DFT results

formula	symmetry	case	method	remark	result
BaLa2PdO5 (100) surface	P4/mbm	outermost layer La, subsurface 2 O, from the bulk band edges	HSE06 hybrid DFT	-	surface electron affinity χ -1.7 eV
In7GaSe5S3	Pm	sheet, 1 layer	PBEsol+D3(BJ)	doubtful	surface electron affinity χ 4.2 eV
Ba3Ga2ZrO8 (01-12) surface	P-3m1	outermost layer O (out of BaO2), subsurface BaO and Ga, from the bulk band edges	HSE06 hybrid DFT	-	surface electron affinity χ 0.7 eV
Sn3GeS4Se4	Pm	sheet, 1 layer	rVV10	-	surface electron affinity χ 5.7 eV
strontium nitride bromide (10-11) surface	R-3m	outermost layer half a plane of Br, subsurface Sr, from the bulk band edges	HSE06 hybrid DFT	-	surface electron affinity χ 1.0 eV
Cu2SiS3 (010) surface	Cmc21	outermost layer Cu2SiS3, subsurface Cu2SiS3, from the bulk band edges	r2SCAN meta-GGA	-	surface electron affinity χ 3.7 eV
NaYTl2Cl6 (11-20) surface	R-3	11.3 Å film	SOGGA	-	surface electron affinity χ 3.1 eV
parakeldyshite (Na2ZrSi2O7)	-	(001) face, outermost layer NaO, subsurface SiO, from the bulk band edges	r2SCAN meta-GGA	-	surface electron affinity χ -0.2 eV
Al2AsBi	I-42d	(110) surface, 8.5 Å film	TPSS	-	surface electron affinity χ 4.0 eV
monoclinic silver orthovanadate (31-2) surface	-	outermost layer O, subsurface 2 O, from the bulk band edges	r2SCAN meta-GGA	-	surface electron affinity χ 4.4 eV
BaYAuTeSe2 (010) surface	Cmcm	outermost layer Ba, subsurface 2 Se, from the bulk band edges	r²SCAN+rVV10	-	surface electron affinity χ 1.4 eV
KNaZnSe2 (001) surface	C2/c	5.4 Å film	HSE06 hybrid DFT	-	surface electron affinity χ 2.3 eV
6-manganese tetraphosphide (010) surface	-	outermost layer half a plane of P, subsurface P, from the bulk band edges	HSE06 hybrid DFT	-	surface electron affinity χ 4.3 eV
GaAlP2 (100) surface	C2/m	19.3 Å film	HSE06 hybrid DFT	-	surface electron affinity χ 3.7 eV
LuYO2(O2)	Cm	(010) face, outermost layer LuYO2(O2), subsurface LuYO2(O2), from the bulk band edges	HSE06 hybrid DFT	-	surface electron affinity χ -0.2 eV
Pb2HgS3 (100) surface	C2/m	6.0 Å film	DFT (PBEsol)	-	surface electron affinity χ 4.2 eV
CeNI	-	2D sheet	PBEsol+SOC	-	electron affinity χ 4.8 eV
Cs2CuAuBr6	I4/mmm	(100) surface, 11.3 Å film	HISS+SOC	-	surface electron affinity χ 4.9 eV
BiOI	-	sheet	HSE06@PBE	-	electron affinity χ 4.5 eV
AgZn2GaS4	-	(100)-oriented film, about 11 Å thick ({110} on the underlying tetragonal axes)	r2SCAN meta-GGA	-	electron affinity χ 4.6 eV
Zr2Se3Te	C2/m	sheet, 1 layer	vdW-DF-C09	-	surface electron affinity χ 5.1 eV
alpha-BBO (barium metaborate)	-	(10-17) face, outermost layer O, subsurface O (out of BO), B, BaO2, B (out of BO) and 2 O, from the bulk band edges	r2SCAN meta-GGA	-	surface electron affinity χ 1.7 eV
SrPdWO6 (11-22) surface	P312	outermost layer half a plane of O, subsurface O, half a plane of O and SrPdW, from the bulk band edges	r2SCAN meta-GGA	-	surface electron affinity χ 5.2 eV
NiRe2O8	C2/m	(001) surface, ending in O over Re, from the bulk band edges	HSE06 hybrid DFT	-	surface electron affinity χ 4.7 eV
AgBi3O2(PO4)2	P1	(001) surface, ending in O over BiO, from the bulk band edges	HSE06 hybrid DFT	-	surface electron affinity χ 3.4 eV
SrCuSF	P4/nmm	(101) surface, ending in Sr over CuF, from the bulk band edges	r2SCAN meta-GGA	-	surface electron affinity χ 0.4 eV
Cu2SiTe3 (021) surface	Cc	outermost layer half a plane of Te, subsurface Cu, Te and Si, from the bulk band edges	r²SCAN+rVV10	-	surface electron affinity χ 4.1 eV
fresnoite-type Ba2VSi2O8 (110) surface	-	outermost layer Ba, subsurface 2 O, from the bulk band edges	r²SCAN+U	-	surface electron affinity χ 1.0 eV
huntite-type yttrium gallium borate (10-11) surface	R32	outermost layer O, subsurface O and B, from the bulk band edges	HSE06 hybrid DFT	-	surface electron affinity χ 1.7 eV
C7H6CuMo2N4O7 (102) surface	P-1	outermost layer O, subsurface O and OH, from the bulk band edges	r²SCAN+rVV10	-	surface electron affinity χ 5.0 eV
Al4Sb3As (210) surface	P-43m	outermost layer half a plane of Al, subsurface 2 Sb, from the bulk band edges	HSE06 hybrid DFT	-	surface electron affinity χ 3.8 eV
nine-layer rhombohedral barium ruthenium trioxide (10-11) surface	-	outermost layer Ba, subsurface O, from the bulk band edges	HSE06 hybrid DFT	-	surface electron affinity χ 2.9 eV